First-principles data

According to HSE06 + SOC, holes in La3ONSe2 [C2/m] has a Seebeck coefficient at 900 K (doping 1e+18 per cm³) of 769 μV/K, a Seebeck coefficient at 900 K (doping 1e+19 per cm³) of 570 μV/K, a Seebeck coefficient at 900 K (doping 1e+20 per cm³) of 373 μV/K and a Seebeck coefficient at 900 K (doping 1e+21 per cm³) of 183 μV/K.
According to HSE06 + SOC, electrons in MoP2O8 [P21212, No. 18] (remark: The electrons are so heavy that they may hop rather than move in bands, which the calculation assumes) has a Seebeck coefficient at 900 K (doping 1e+18 per cm³) of -815 μV/K, a Seebeck coefficient at 900 K (doping 1e+19 per cm³) of -616 μV/K, a Seebeck coefficient at 900 K (doping 1e+20 per cm³) of -418 μV/K and a Seebeck coefficient at 900 K (doping 1e+21 per cm³) of -217 μV/K.
According to r2SCAN + SOC, electrons in NH4CsF2 [Pnma, No. 62] has a Seebeck coefficient at 900 K (doping 1e+18 per cm³) of -553 μV/K, a Seebeck coefficient at 900 K (doping 1e+19 per cm³) of -356 μV/K and a Seebeck coefficient at 900 K (doping 1e+20 per cm³) of -171 μV/K.
At the HSE06 hybrid DFT level, holes in praseodymium oxyselenide (Pr2O2Se) [P-3m1, No. 164] shows a Seebeck coefficient at 900 K (doping 1e+18 per cm³) of 706 μV/K, a Seebeck coefficient at 900 K (doping 1e+19 per cm³) of 507 μV/K, a Seebeck coefficient at 900 K (doping 1e+20 per cm³) of 310 μV/K and a Seebeck coefficient at 900 K (doping 1e+21 per cm³) of 124 μV/K.
According to HSE06 + SOC, electrons in NbNaN2 [R-3m, No. 166] has a Seebeck coefficient at 900 K (doping 1e+18 per cm³) of -717 μV/K, a Seebeck coefficient at 900 K (doping 1e+19 per cm³) of -519 μV/K, a Seebeck coefficient at 900 K (doping 1e+20 per cm³) of -325 μV/K and a Seebeck coefficient at 900 K (doping 1e+21 per cm³) of -162 μV/K.
According to HSE06 + SOC, holes in Ca3TeSe2 [P-3m1, No. 164] has a Seebeck coefficient at 900 K (doping 1e+18 per cm³) of 571 μV/K, a Seebeck coefficient at 900 K (doping 1e+19 per cm³) of 374 μV/K, a Seebeck coefficient at 900 K (doping 1e+20 per cm³) of 189 μV/K and a Seebeck coefficient at 900 K (doping 1e+21 per cm³) of 72 μV/K.
According to r2SCAN + SOC, electrons in Ba3SrNb2O9 [P-3m1] has a Seebeck coefficient at 900 K (doping 1e+18 per cm³) of -780 μV/K, a Seebeck coefficient at 900 K (doping 1e+19 per cm³) of -582 μV/K, a Seebeck coefficient at 900 K (doping 1e+20 per cm³) of -383 μV/K and a Seebeck coefficient at 900 K (doping 1e+21 per cm³) of -185 μV/K.
According to r2SCAN + SOC, holes in RhAgF4 [P21/c, No. 14] (remark: The undoped crystal's own electrons and holes change the coefficient by 10 μV/K or more up to 10¹⁸ per cm³ at 600 K and up to 10¹⁹ at 900 K, and the second set's often at heavier doping and lower temperature too. Those values hang on the gap, and on giving electrons and holes the same relaxation time. r2SCAN usually makes a gap too narrow. HSE06 gives these bands a gap of 2.27 eV) has a Seebeck coefficient at 900 K (doping 1e+18 per cm³) of 116 μV/K, a Seebeck coefficient at 900 K (doping 1e+19 per cm³) of 421 μV/K, a Seebeck coefficient at 900 K (doping 1e+20 per cm³) of 365 μV/K and a Seebeck coefficient at 900 K (doping 1e+21 per cm³) of 175 μV/K.
At the r2SCAN + SOC level, holes in BeMgS2 [Cm, No. 8] shows a Seebeck coefficient at 900 K (doping 1e+18 per cm³) of 748 μV/K, a Seebeck coefficient at 900 K (doping 1e+19 per cm³) of 550 μV/K, a Seebeck coefficient at 900 K (doping 1e+20 per cm³) of 354 μV/K and a Seebeck coefficient at 900 K (doping 1e+21 per cm³) of 179 μV/K.
According to HSE06 + SOC, electrons in γ-lithium tetrathiophosphate has a Seebeck coefficient at 900 K (doping 1e+18 per cm³) of -726 μV/K, a Seebeck coefficient at 900 K (doping 1e+19 per cm³) of -527 μV/K, a Seebeck coefficient at 900 K (doping 1e+20 per cm³) of -330 μV/K and a Seebeck coefficient at 900 K (doping 1e+21 per cm³) of -138 μV/K.
At the HSE06 + SOC level, holes in Sn2CaO5 [Cmcm, No. 63] shows a Seebeck coefficient at 900 K (doping 1e+18 per cm³) of 819 μV/K, a Seebeck coefficient at 900 K (doping 1e+19 per cm³) of 621 μV/K, a Seebeck coefficient at 900 K (doping 1e+20 per cm³) of 423 μV/K and a Seebeck coefficient at 900 K (doping 1e+21 per cm³) of 224 μV/K.
According to HSE06 + SOC, electrons in La5Pb3P [P63/mcm] has a Seebeck coefficient at 900 K (doping 1e+18 per cm³) of -29 μV/K, a Seebeck coefficient at 900 K (doping 1e+19 per cm³) of -31 μV/K, a Seebeck coefficient at 900 K (doping 1e+20 per cm³) of -45 μV/K and a Seebeck coefficient at 900 K (doping 1e+21 per cm³) of -84 μV/K.
According to HSE06 + SOC, holes in SiSeS [C2/m] has a Seebeck coefficient at 900 K (doping 1e+18 per cm³) of 737 μV/K, a Seebeck coefficient at 900 K (doping 1e+19 per cm³) of 538 μV/K, a Seebeck coefficient at 900 K (doping 1e+20 per cm³) of 341 μV/K and a Seebeck coefficient at 900 K (doping 1e+21 per cm³) of 148 μV/K.
At the r2SCAN + SOC level, holes in Al2Se2S [Imm2] shows a Seebeck coefficient at 900 K (doping 1e+18 per cm³) of 724 μV/K, a Seebeck coefficient at 900 K (doping 1e+19 per cm³) of 525 μV/K, a Seebeck coefficient at 900 K (doping 1e+20 per cm³) of 328 μV/K and a Seebeck coefficient at 900 K (doping 1e+21 per cm³) of 139 μV/K.
At the r2SCAN + SOC level, holes in SnZrCa2O6 [R3, No. 146] (remark: The holes are so heavy that they may hop rather than move in bands, which the calculation assumes) shows a Seebeck coefficient at 900 K (doping 1e+18 per cm³) of 923 μV/K, a Seebeck coefficient at 900 K (doping 1e+19 per cm³) of 725 μV/K, a Seebeck coefficient at 900 K (doping 1e+20 per cm³) of 527 μV/K and a Seebeck coefficient at 900 K (doping 1e+21 per cm³) of 329 μV/K.
According to HSE06 + SOC, electrons in YBaSe2F [P4/mmm, No. 123] has a Seebeck coefficient at 900 K (doping 1e+18 per cm³) of -542 μV/K, a Seebeck coefficient at 900 K (doping 1e+19 per cm³) of -346 μV/K and a Seebeck coefficient at 900 K (doping 1e+20 per cm³) of -168 μV/K.
According to r2SCAN + SOC, electrons in chalcopyrite GaInSb2 (remark: The undoped crystal's own electrons and holes change the coefficient by 10 μV/K or more up to 10¹⁸ per cm³ at 600 K and up to 10¹⁹ at 900 K, and the second set's often at heavier doping and lower temperature too. Those values hang on the gap, and on giving electrons and holes the same relaxation time. r2SCAN usually makes a gap too narrow. HSE06 gives these bands a gap of 0.39 eV) has a Seebeck coefficient at 900 K (doping 1e+18 per cm³) of -146 μV/K, a Seebeck coefficient at 900 K (doping 1e+19 per cm³) of -213 μV/K and a Seebeck coefficient at 900 K (doping 1e+20 per cm³) of -170 μV/K.
At the HSE06 + SOC level, holes in ZrHfGe2O8 [I-4m2, No. 119] shows a Seebeck coefficient at 900 K (doping 1e+18 per cm³) of 859 μV/K, a Seebeck coefficient at 900 K (doping 1e+19 per cm³) of 660 μV/K, a Seebeck coefficient at 900 K (doping 1e+20 per cm³) of 462 μV/K and a Seebeck coefficient at 900 K (doping 1e+21 per cm³) of 266 μV/K.
At the HSE06 + SOC level, electrons in Au2SbS2 [C2/m] shows a Seebeck coefficient at 900 K (doping 1e+18 per cm³) of -581 μV/K, a Seebeck coefficient at 900 K (doping 1e+19 per cm³) of -387 μV/K, a Seebeck coefficient at 900 K (doping 1e+20 per cm³) of -191 μV/K and a Seebeck coefficient at 900 K (doping 1e+21 per cm³) of -50 μV/K.
At the HSE06 + SOC level, holes in RuAsP [Pmn21, No. 31] shows a Seebeck coefficient at 900 K (doping 1e+18 per cm³) of 548 μV/K, a Seebeck coefficient at 900 K (doping 1e+19 per cm³) of 545 μV/K, a Seebeck coefficient at 900 K (doping 1e+20 per cm³) of 353 μV/K and a Seebeck coefficient at 900 K (doping 1e+21 per cm³) of 172 μV/K.
According to r2SCAN + SOC, holes in In2GeS4 [Pnma] (remark: The undoped crystal's own electrons and holes change the coefficient by 10 μV/K or more up to 10¹⁸ per cm³ at 900 K, and the second set's often at heavier doping and lower temperature too. Those values hang on the gap, and on giving electrons and holes the same relaxation time. r2SCAN usually makes a gap too narrow. HSE06 gives these bands a gap of 1.30 eV) has a Seebeck coefficient at 900 K (doping 1e+18 per cm³) of 491 μV/K, a Seebeck coefficient at 900 K (doping 1e+19 per cm³) of 455 μV/K, a Seebeck coefficient at 900 K (doping 1e+20 per cm³) of 262 μV/K and a Seebeck coefficient at 900 K (doping 1e+21 per cm³) of 68 μV/K.
According to r2SCAN + SOC, holes in SnZrTe4 [Cmc21, No. 36] (remark: The undoped crystal's own electrons and holes change the coefficient by 10 μV/K or more up to 10¹⁹ per cm³ at 600 K and up to 10²⁰ at 900 K, and the second set's often at heavier doping and lower temperature too. Those values hang on the gap, and on giving electrons and holes the same relaxation time. r2SCAN usually makes a gap too narrow. HSE06 gives these bands a gap of 0.50 eV) has a Seebeck coefficient at 900 K (doping 1e+18 per cm³) of 32 μV/K, a Seebeck coefficient at 900 K (doping 1e+19 per cm³) of 97 μV/K, a Seebeck coefficient at 900 K (doping 1e+20 per cm³) of 163 μV/K and a Seebeck coefficient at 900 K (doping 1e+21 per cm³) of 73 μV/K.
At the r2SCAN + SOC level, holes in Al2Sr2O5 [Ima2, No. 46] shows a Seebeck coefficient at 900 K (doping 1e+18 per cm³) of 707 μV/K, a Seebeck coefficient at 900 K (doping 1e+19 per cm³) of 509 μV/K, a Seebeck coefficient at 900 K (doping 1e+20 per cm³) of 311 μV/K and a Seebeck coefficient at 900 K (doping 1e+21 per cm³) of 128 μV/K.
According to HSE06 + SOC, holes in GaZn3AgS5 [P1, No. 1] has a Seebeck coefficient at 900 K (doping 1e+18 per cm³) of 731 μV/K, a Seebeck coefficient at 900 K (doping 1e+19 per cm³) of 533 μV/K, a Seebeck coefficient at 900 K (doping 1e+20 per cm³) of 336 μV/K and a Seebeck coefficient at 900 K (doping 1e+21 per cm³) of 150 μV/K.